First-principles data

With r2SCAN + spin-orbit coupling, we obtain for CoCrS2 (P-4m2) an orbital moment of Co for a-axis magnetisation of 0.071 μ_B.
Calculations on ordered Cd0.5Hg0.5Se0.5Te0.5 (R3m) with DFT (r2SCAN) yield a lowest zone-center optical phonon frequency (negative if imaginary) of 22.13 cm^-1.
Calculations on PdCu2 (C2/m) with DFT (r2SCAN) yield a C46 of -11.7 GPa.
With r2SCAN+rVV10, we obtain for GaGeSb (P-3m1) an average second-order on-site IFC of Ga atoms of 141 N/m, an average second-order on-site IFC of Ge atoms of 146 N/m and an average second-order on-site IFC of Sb atoms of 163 N/m.
With r2SCAN+U, we obtain for BaY2NiO5 (Immm) a band gap pressure coefficient of -28.5 meV/GPa, a theoretical volume deformation potential of the band gap aV of 4.10 eV, a theoretical logarithmic volume derivative of the minimum direct bandgap of 3.14 eV, a slope of ln(magnetic moment) vs. ln(volume) of 0.04 and a B of 144 GPa.
With DFT (r2SCAN), we obtain for Rb3Na2AgF9 (C2/m) an atomic volume of 16.2 Å3/atom.
With r2SCAN+U, we obtain for MnFeCrO4 (P4_122) an E_f of -2.08 eV per atom.
Calculations on AgGa3As2Se2 (P-4m2) with DFT (r2SCAN) yield a ⟨ε∞⟩ of 9.89.
Calculations on PtCrTe4 (P2/m) with r2SCAN+rVV10 yield a ρλ along the worst axis of 46.5 ×10⁻¹⁶ Ω m².
Calculations on Sc4Rh3Pd (R-3m) with DFT (r2SCAN) yield a real part of the dielectric constant at a wavelength of 633 nm of -5.7 and an imaginary part of the dielectric function at 633 nm of 11.
With DFT (r2SCAN), we obtain for the (10-1) surface plane of Sr3Si4P6 (P2_1/m) (top layer SrSi, then 2 P) a perpendicular relaxation of the outermost silicon atoms away from the slab's central plane of -0.66 Å and a perpendicular relaxation of the outermost strontium atoms away from the slab's central plane of -0.59 Å.
With r2SCAN+U, we obtain for CrVMoO7 (P-1) (300 K) a median group speed of heat-conducting phonon modes of 2.5 km/s.
Calculations on Ta6S (P-1) with DFT (r2SCAN) yield a vibrational free energy at 50 K of 29 meV per atom, a vibrational free energy at 100 K of 25 meV per atom, a vibrational free energy at 200 K of 5 meV per atom, a vibrational free energy at 298 K of -27 meV per atom, a vibrational free energy at 600 K of -166 meV per atom and a vibrational free energy at 1000 K of -410 meV per atom.
With DFT (r2SCAN), we obtain for W4MoSi (P4/nmm) a ρ of 15.60 g/cm³, an energy relative to competing phases of 19 meV per atom, an E_coh of 7.15 eV per atom and a DOS at EF of 0.32 per eV per atom.
With r2SCAN with the gap of HSE06, with independent particles, we obtain for AlSe (R3m) a largest principal value of the long-wavelength refractive index n∞ of 2.57 and an oscillator energy in the single-oscillator model of refractive index dispersion of 5.5 eV.
With DFT (r2SCAN), we obtain for Rh5PbSb3 (Cmcm) a theoretical Eg of 0.00 eV.
Calculations on CdZn5Te6 (P-4m2) with DFT (r2SCAN) yield a unit cell dimension a of 4.367 Å, a c lattice constant of 18.63 Å, a ρ of 5.630 g/cm³ and an average nearest-neighbor distance ⟨dNN⟩ of 2.667 Å.
Calculations on HfPdCu2 (Pmmn) with DFT (r2SCAN) yield a G-modulus of 49.0 GPa, a modulus of elasticity in tension of 134 GPa, a Poisson's ratio σ of 0.36, a ρ of 11.7 g/cm³, a B of 162 GPa and a universal anisotropy of 0.88.
With r2SCAN+rVV10, we obtain for Ge(N2H6)F6·H2O (Pnma) a formation energy relative to the convex hull of 65 meV per atom, an E_coh of 3.73 eV per atom and a ρ of 2.75 g/cm³.
With DFT (r2SCAN), we obtain for CaPdSi2 (Cmcm) an unsigned quadrupole coupling constant (QCC) of Pd of 92.2 MHz and a highest nuclear quadrupole resonance frequency of palladium of 27.2 MHz.
Calculations on YGaGe2 (P4/mmm) with DFT (LDA) yield a lowest zone-center optical phonon frequency (negative if imaginary) of 34.42 cm^-1.
With DFT (r2SCAN), we obtain for Gd6CrSi2S14 (P1) a spacing between the uppermost valence band and the next one of like spin of 1.31 eV.
With hybrid DFT (HSE06), we obtain for CrPt4 (I4/m) (remark: not the ground state) an E_f of -0.25 eV per atom.
With r2SCAN+rVV10, we obtain for R-3c NdAlO3(0001) on P63/mmc MoS2(0001) an interface separation energy of 0.40 J m⁻², a minimum distance across the interface d_min of 2.92 Å and an interface dipole (ID) of 0.15 eV.